DFT results

Crystal  Space group  Theory  Theoretical specific capacity for lithium insertion [mAh/g]  V_avg for Li intercalation [V]
AsCr2O7  P1  r2SCAN+U  90  3.58